We ran r2SCAN on monoclinic MgNi3As2 (space group C2/m) and found that its C_abs/V of a small sphere in water (400–700 nm) is 19 μm²/μm³ and its C_abs/V of a small sphere in water (700–1350 nm) is 6.1 μm²/μm³. We ran TM on monoclinic MgCd2Te3 (space group Cm) (Imm2 order) (remark: doubtful: it includes the strain energy of another functional's geometry) and found that its total energy with respect to the Cc-ordered phase is -0.041 meV per atom. When the amorphous SiO2/largely crystalline HfO2 stack with an Ac–Tl oxide layer (50% Ac, 50% Tl) at a total cation areal density of 3.6×10¹⁴ cm⁻² is calculated with r²SCAN with HSE06's opening (remark: a learned potential made the glass; this method failed its lab check), the calculated bandgap (slab calculation) is 4.531 eV. When CuAu-I ordered InGaAs2 (space group P-4m2) is calculated with r²SCAN+rVV10, the formation energy is -0.4 eV/atom. We ran r²SCAN+rVV10 on Sr2CaRh (space group Cmcm) and found that its Sr 4d contribution to N(EF) in states per eV per Sr atom is 0.59, its Ca 3d contribution to N(EF) in states per eV per Ca atom is 0.35 and its Rh 4d contribution to N(EF) in states per eV per Rh atom is 0.28. We ran r²SCAN+U shifted to the HSE06 gap on rhombohedral FeCrO3 (space group R-3) and found that its n(E ⊥ c) at 589 nm is 2.54 and its RI at 589 nm (along c) is 2.47. When monoclinic K3Lu2As3 (space group P21/m) is calculated with r²SCAN+rVV10, the average Bader volume per K atom is 25.4 Å3, the average Bader volume per Lu atom is 18.1 Å3 and the average Bader volume per As atom is 52.5 Å3. We ran r²SCAN and r²SCAN+rVV10 on cubic Mg3CdTe4 (space group P-43m) (remark: signs depend on the cell's orientation) and found that its electro-optical coefficient r41 is -2.61 pm/V. When orthorhombic ZrCuAl (space group Imma) is calculated with PBEsol+SOC (remark: doubtful: a missing or small moment may come from starting with too little spin, or none), the net magnetic moment μ is 0.0 μB/atom. When monoclinic LiY3MgAs4 (space group P2/m) is calculated with HSE06, the calculated bandgap is 0.1 eV. We ran HSE06 + SOC on the junction between Al0.1875Ga0.8125Sb and In0.125Ga0.875As0.1875Sb0.8125 on a (110) GaSb substrate and found that its conduction-band offset (In0.125Ga0.875As0.1875Sb0.8125 minus Al0.1875Ga0.8125Sb) is -0.454 eV, its valence-band offset (Al0.1875Ga0.8125Sb minus In0.125Ga0.875As0.1875Sb0.8125) is -0.016 eV, its calculated bandgap of Al0.1875Ga0.8125Sb is 0.802 eV and its calculated bandgap of In0.125Ga0.875As0.1875Sb0.8125 is 0.331 eV. When Ta2AsP (space group R3m) is calculated with MACE-MPA-0 (machine-learned potential), the incompressibility is 184 GPa.